Computed values

## R-3c GaBO3(10-11) on R-3c Al2O3(01-12)
r2SCAN+rVV10 results
separation work: 1.43 J/m²
minimum distance across the interface d_min: 1.85 Å
interface dipole potential: 0.629 eV

## orthorhombic LiGdO2 (lithium gadolinium oxide) (Pnma), for T = 300 K
DFT (r2SCAN) results
frequency at 50% cumulative lattice thermal conductivity for 100 nm grains: 75 1/cm
frequency at 90% cumulative lattice thermal conductivity for 100 nm grains: 227 1/cm